{"compound": "KCdSb", "space_group": "P4/nmm", "method": "DFT (PBEsol)", "volume of the unit cell (6 atoms) [Å³]": 186.8}
{"compound": "Li4CdN2", "space_group": "R-3m", "method": "DFT (r2SCAN)", "volume of the unit cell (hexagonal axes) [Å³]": 229.8, "number of atoms in the cell": 21}
{"compound": "potassium ferrate", "space_group": "Pnma", "method": "r2SCANh", "unit cell volume (28 atoms) [Å³]": 452.8}
{"compound": "BiAsO3", "space_group": "Cc", "method": "r2SCAN+D4", "unit-cell volume [Å³]": 312.8, "number of atoms in the cell": 20, "volume per atom [Å³]": 15.64}
{"compound": "LaYPtPd", "space_group": "F-43m", "method": "OFR2", "volume of the unit cell (Z = 4) [Å³]": 357.6}
{"compound": "Nb6FeRu", "space_group": "Pm-3", "method": "BEEF-vdW", "unit cell volume (Z = 1) [Å³]": 134.4}
{"compound": "Sr4IrO6", "space_group": "R-3c", "method": "SevenNet-l3i5 (machine-learned potential)", "cell volume V (hexagonal axes) [Å³]": 1006, "number of formula units Z": 6}
{"compound": "Ti2Cd2B3", "space_group": "Cmcm", "method": "r2SCAN+rVV10", "cell volume V (28 atoms) [Å³]": 349.7}
{"compound": "Cu2GaInO4", "space_group": "P-3m1", "method": "vdW-DF-cx", "volume of the conventional unit cell (8 atoms) [Å³]": 100.5, "volume per atom [Å³]": 12.57}
{"compound": "La2ThSi6CN10", "space_group": "Cmm2", "method": "DFT (r2SCAN)", "cell volume (80 atoms) [Å³]": 1014, "volume per atom [Å³]": 12.68}
{"compound": "KAsS2", "space_group": "Cc", "method": "DFT (r2SCAN)", "volume of the unit cell (16 atoms) [Å³]": 473.4}
{"compound": "HfNb5Pd2", "space_group": "Immm", "method": "DFT (r2SCAN)", "unit-cell volume (Z = 2) [Å³]": 280.7}
{"compound": "4H hexagonal silver", "method": "PET-MAD-S 1.6 (machine-learned potential)", "unit cell volume [Å³]": 69.84, "number of atoms in the cell": 4, "volume per atom [Å³]": 17.46}
{"compound": "Ga2AlSbSe3", "space_group": "Cm", "method": "DFT (PBEsol)", "unit cell volume [Å³]": 372.0, "number of formula units Z": 2}
{"compound": "LiYCdTe3", "space_group": "R3m", "method": "r2SCAN+rVV10", "volume of the conventional unit cell (hexagonal axes) [Å³]": 550.4, "number of atoms in the cell": 18, "volume per atom [Å³]": 30.58}
{"compound": "LaSnPb2", "space_group": "P4/mmm", "method": "DFT (r2SCAN)", "volume of the conventional unit cell (Z = 1) [Å³]": 117.5}
{"compound": "rutile MgF2", "space_group": "P42/mnm", "method": "DFT (PBE)", "unit-cell volume [Å³]": 67.67, "number of atoms in the cell": 6, "volume per atom [Å³]": 11.28}
{"compound": "BaRu2O6", "space_group": "P-31m", "method": "DFT (r2SCAN)", "volume of the unit cell [Å³]": 134.5, "number of atoms in the cell": 9}
{"compound": "Si3Ge3N8", "space_group": "R3", "method": "SevenNet-0 (machine-learned potential)", "unit-cell volume (hexagonal axes) [Å³]": 445.7, "number of formula units Z": 3}
{"compound": "HfNi2Si3", "space_group": "P-4m2", "method": "DFT (PBEsol)", "unit cell volume [Å³]": 87.55, "number of formula units Z": 1, "volume per atom [Å³]": 14.59}
{"compound": "Ba2ZnS3", "space_group": "Pnma", "method": "DFT (r2SCAN)", "unit cell volume (24 atoms) [Å³]": 645.6, "volume per atom [Å³]": 26.90}
{"compound": "RbCaF3", "space_group": "Pm-3m", "method": "PET-OMAD-S (machine-learned potential)", "unit cell volume [Å³]": 87.29, "number of formula units Z": 1, "volume per atom [Å³]": 17.46}
{"compound": "Ru3NiSi2", "space_group": "P-4m2", "method": "hybrid DFT (HSE06)", "cell volume [Å³]": 82.94, "number of atoms in the cell": 6}
{"compound": "HfZr3Ta4Nb4", "space_group": "Cm", "method": "PET-OMat-S (machine-learned potential)", "volume of the unit cell [Å³]": 470.9, "number of atoms in the cell": 24}
{"compound": "Cu2In2TeS3", "space_group": "C2", "method": "PET-OMat-S (machine-learned potential)", "unit cell volume [Å³]": 381.2, "number of formula units Z": 2}
{"compound": "V4CrPt5", "space_group": "P4/mmm", "method": "DFT (r2SCAN)", "conventional cell volume (Z = 1) [Å³]": 142.3}
{"compound": "HfCu", "space_group": "Cmcm", "method": "DFT (r2SCAN)", "unit cell volume [Å³]": 134.1, "number of formula units Z": 4, "volume per atom [Å³]": 16.76}
{"compound": "Mg2ZrRh4Ge", "space_group": "P4/mmm", "method": "DFT (PBEsol)", "volume of the unit cell [Å³]": 118.1, "number of formula units Z": 1}
{"compound": "CuInAsCl", "space_group": "I212121", "method": "DFT (LDA)", "conventional cell volume (16 atoms) [Å³]": 374.9}
{"compound": "wurtzite cadmium telluride", "space_group": "P63mc", "method": "Stillinger-Weber (force field)", "cell volume V [Å³]": 135.9, "number of atoms in the cell": 4}
{"compound": "Sc4Cr5MoO24", "space_group": "P1", "method": "r2SCAN+rVV10", "unit cell volume [Å³]": 455.9, "number of formula units Z": 1, "volume per atom [Å³]": 13.41}
{"compound": "ZnW2O5", "space_group": "R3m", "method": "DFT (r2SCAN)", "cell volume (hexagonal axes) [Å³]": 2158, "number of atoms in the cell": 192}